DFT results

tetragonal YSi2(001) on top of cubic TaN(100); r2SCAN+rVV10; work of separation 1.85 J/m²; shortest distance across 2.32 Å; contact potential 1.43 eV
FeKBr3 (Pnma); r2SCAN+U+rVV10; isochoric specific heat at 298 K 0.362 J/(g K)
Mg2Cd2SeTe3 (P3m1); PBEsol; lowest optical phonon at the zone centre (negative if imaginary) 23.12 cm⁻¹
ZnPt3SrB (P6/mmm); r2SCAN; colour CIELAB (L*) 79; colour CIELAB (a*) 4; colour CIELAB (b*) 2; colour CIELAB (C*) 5
AlGaIn2N4 (Amm2), +1% strain along the [100] axis, no transverse cell relaxation; PBEsol; median energy of the optical transitions 5.630 eV; energy relative to the unstrained cell 1.126 meV/atom; uniaxial stress, positive in tension 2.877 GPa
CdAu3 (Pm-3m); the bands' velocities (r2SCAN, with PBEsol's spin-orbit correction); plasma energy in r2SCAN, with any correction for spin-orbit coupling 8.28 eV
AgCsBr2 (Cmcm); r2SCAN+rVV10; mean electron mass 0.34 electron masses
Pt2W2Ti2C3 (P-3m1); r2SCAN; volume 12 Å³ per atom
HfAg3NaS4 (P-43m); MACE-MPA-0 (machine-learned potential); longitudinal speed of sound in a polycrystal 3.354 km/s; transverse speed of sound in a polycrystal 1.797 km/s; elastic Debye temperature 201.6 K
AlSiCN (P3m1), Bi_{Si}, 1/18 substitution; LDA; net spin moment of the cell 0.926 μB; largest spin moment on one atom 0.147 μB
CdCu2SiS4 (Pmn21); r2SCAN+rVV10; density 4.35 g/cm³; energy above competing phases -16 meV/atom; cohesive energy 3.98 eV/atom [expt.: density 4.27 g/cm³ (orthorhombic, X-ray density)]
PbGeTe6 (P4/mmm), +2.4% biaxial strain in the (110) plane; MACE-MPA-0 (machine-learned potential); energy relative to the unstrained cell 7.211 meV/atom; mean in-plane stress, positive in tension 1.466 GPa
UNaO2Br2 (Amm2); r2SCAN+U; field gradient Vzz (Na) 0.45 ×10²¹ V/m²; field gradient's asymmetry (Na) 0.78; quadrupole coupling size (Na) 1.12 MHz; highest NQR line (Na) 0.617 MHz
Zr5ScN4 (C2/m); r2SCAN; nearest neighbours (Zr–N) 2.21 Å; nearest neighbours (Sc–N) 2.23 Å
Sn3ZnNi4Y2 (P-4m2); r2SCAN; width of hyperbolic range 0.00 eV; mean interband ε2 from 800 to 2500 nm 27
a-Hf0.72Sr0.28O1.294N0.284; r2SCAN+rVV10 (remark: a learned potential made the glass; this method failed its lab check; its conductivities tend to be low); Allen-Feldman thermal conductivity (600 K) 0.815 W/(m K)
CaCu5-type ThIr5(10-10) on top of triclinic HfZrO4(101) [baddeleyite (-101)]; r2SCAN+rVV10; shortest distance across 2.17 Å; interface dipole -0.16 eV
Co2BaS3 (Cmcm); r2SCAN (remark: has imaginary modes); most imaginary phonon frequency -25 cm-1
orthorhombic FeAl3Si2(001) on top of orthorhombic CaB2O4(101); r2SCAN+rVV10; shortest distance across 1.80 Å; interface dipole 1.56 eV
AgAlGeSe4 (I-4); r2SCAN+rVV10; theoretical least direct gap slope with log volume -1.53 eV; hydrostatic bulk modulus 39.4 GPa
MnThSiN(001) (P4/nmm); r2SCAN; surface energy 1.2 J/m²
CsRbK4Te2H2 (I4/mmm), -4.5% uniaxial strain along [110]; AM05; volume 32 Å³ per atom
Ag2ZnSnTeS3 (Cm); r2SCAN+rVV10; mean on site force constant (Ag) 50 N/m; mean on site force constant (Zn) 94 N/m; mean on site force constant (Sn) 195 N/m; mean on site force constant (Te) 114 N/m; mean on site force constant (S) 130 N/m
Ta2MnFe5B2 (P4/mbm); r2SCAN; quadrupole coupling size (B) 0.308 MHz; highest NQR line (B) 0.155 MHz
Cu4HfSc3 (R-3m); r2SCAN; absorption of a small sphere in water (400 to 700 nm) 24 μm²/μm³; absorption of a small sphere in water (700 to 1350 nm) 9.0 μm²/μm³
Bi3LuO6 (R-3); r2SCAN; volume 17 Å³ per atom
RhAsS (Pmn21); r2SCAN; onset of strong absorption (10 per μm) 1.608 eV; reflectance at 589 nm 48.01 %; refractive index at 589 nm 4.897; extinction coefficient at 589 nm 1.704; refractive index at 193 nm 1.450; extinction coefficient at 193 nm 2.163
SrZn2Ti2O7 (Imm2); r2SCAN; highest mode slope 4.5 cm-1/GPa; highest mode Gruneisen parameter 0.66; least Gruneisen parameter of modes from 50 cm-1 0.1; bulk modulus 109 GPa
Chevrel phase Mo6CdS8; r2SCAN; elastic constant (C15) 9.6 GPa
Au5Ag2Cu (I4/mmm); r2SCAN; energy of formation 0.0 eV per atom
cubic C(100) on top of rhombohedral LaAlO3(01-12); r2SCAN+rVV10; shortest distance across 1.24 Å
IrLiNa2O4 (P2/m); r2SCAN; largest spin moment within a sphere 0.77 μB